DFT results

At the PBEsol level, double perovskite Ba₂ScNbO₆ shows a cell volume V (40 atoms) of 549.8 Å³.
According to PBEsol, Zr₂Nb₃C₂N₃ (space group R3m) has a cell volume (hexagonal axes) of 337.3 Å³ and a number of formula units Z of 3.
At the r²SCAN level, CaO4H4(O2) (space group C2/m) shows a conventional cell volume (Z = 2) of 244.0 Å³.
At the EAM (force field) level, Fe₇Cu (space group Fm3̄m) shows a conventional cell volume (32 atoms) of 382.0 Å³.